A (110) slab of KErW2O8 (KErW) (#15) (O-terminated, with 2 O beneath, from the bulk band edges) was studied in r2SCAN meta-GGA (remark: 4f levels left out), where its E_vac − E_CBM equals 3.25 eV. Zirconium incorporated on the tin sublattice in chalcopyrite zinc tin diarsenide (1 in every 8 substituted) was studied in PBE0, where its calculated largest spacing between adjacent energy levels near the Fermi level equals 1.613 eV and its calculated gap between the highest occupied and lowest unoccupied levels equals 1.613 eV. Experiment gives undoped ZnSnAs2 (chalcopyrite, I-42d) a band gap of 0.73 eV (at Γ). Ba4SrAu4 (C2/m) was studied in r2SCAN meta-GGA, where its fraction of daylight transmitted by a 10-nm-thick film equals 56 %, its width of the photon-energy range with hyperbolic dispersion equals 0.00 eV and its mean imaginary part of the interband dielectric function from 800 to 2500 nm equals 26. Au7Li (I4/mmm) was studied in PET-OMat-S (machine-learned potential), where its Hill shear modulus equals 19.89 GPa, its aggregate Young's modulus Y (VRH) equals 56.43 GPa, its C11 equals 134.3 GPa, its C12 equals 111.7 GPa, its C13 equals 104.1 GPa and its C33 equals 129.9 GPa. Within r2SCAN+rVV10, amorphous Hf40Ta35Si25 oxide (remark: a learned potential made the glass) is found to have a harmonic specific heat at 100 K of 0.132 J g⁻¹ K⁻¹, a harmonic specific heat at 150 K of 0.196 J g⁻¹ K⁻¹, a harmonic specific heat at 200 K of 0.247 J g⁻¹ K⁻¹, a harmonic specific heat at 250 K of 0.287 J g⁻¹ K⁻¹, a harmonic specific heat at room temperature of 0.317 J g⁻¹ K⁻¹ and a harmonic specific heat at 400 K of 0.360 J g⁻¹ K⁻¹. Within r2SCAN+U, MnAl2TeO8 (#65) is found to have a Mn 3d PDOS per atom integrated over occupied states of 4.7, a centroid of the occupied Mn 3d PDOS (E_VBM = 0) of -4.45 eV, an Al 3p PDOS per atom integrated over occupied states of 0.7, a centroid of the occupied Al 3p PDOS (E_VBM = 0) of -4.61 eV, a Te 5s PDOS per atom integrated over occupied states of 0.7 and a centroid of the occupied Te 5s PDOS (E_VBM = 0) of -10.67 eV. Within r2SCAN+rVV10, Pt(001) on Mg-terminated KMgF3(001) (remark: this method failed a lab check: a work of adhesion's change between two substrates) is found to have an interfacial work of separation of 0.60 J/m^2, a Wad (capped at 2γ_metal) of 0.60 J/m^2 and a wetting angle θ of 140 °. Mg3Cu2 (P4/mbm) was studied in r2SCAN meta-GGA, where its elastic stiffness constant C11 equals 111 GPa, its elastic stiffness constant C12 equals 40.0 GPa, its elastic stiffness constant C13 equals 51.0 GPa, its elastic stiffness constant C33 equals 79.4 GPa, its elastic stiffness constant C44 equals 58.0 GPa and its elastic stiffness constant C66 equals 38.9 GPa. Na2MoBr6 (#148) (uniaxial [11-20] strain of -1.5%) was studied in r2SCAN+rVV10, where its unit-cell edge length c equals 17.93 Å, its D_calc equals 4.067 g/cc, its mean distance to the closest neighbouring atom equals 2.627 Å, its d_min(Br–first shell) equals 2.551 Å, its distance from bromine to the furthest atom in its first coordination sphere equals 2.953 Å and its average strain perpendicular to the loading direction equals 0.468 %. chalcopyrite AgGaS2 (I-42d) (+2.4% uniaxial strain along [110], other dimensions held) was studied in r2SCAN meta-GGA, where its lowest zone-center optical phonon frequency (negative if imaginary) equals 35.60 cm^-1. Within HSE06 hybrid DFT, beta-niobium oxide phosphate (#62) is found to have a calculated smallest direct band-gap energy Eg,dir of 3.76 eV and a bandgap calculated with spin–orbit coupling (SOC) of 3.75 eV. Within r2SCAN+rVV10, neutral molybdenum on the selenium site (site 4 of 6) in NbMo3Se6Te2 (#156) (36 atoms/cell) (remark: doubtful: the cells may differ in a second way, such as a distortion that only some of them made, so their differences needn't come from the stated change) is found to have a D(E) averaged from about 0.4 eV below to about 0.4 eV above EF of 0.192 states/eV per atom. Within DFT (PBEsol), SrCu4P2 (R-3m) is found to have a formation energy per atom of -0.44 eV atom⁻¹. YAlO3(001) [Pnma] on an IrO2(100) [P4_2/mnm] substrate was studied in r2SCAN+rVV10 (remark: this method missed its lab check), where its film material's bulk static relative permittivity normal to the interface equals 17.1 and its electronic contribution to the film material's bulk dielectric constant along the normal equals 3.94. NaAgPuCl5 (#15) was studied in r2SCAN+rVV10, where its saturation magnetic polarisation Js equals 0.26 T. Within M06-SX, Te2Se (#160) is found to have a calculated smallest direct gap of 1.253 eV.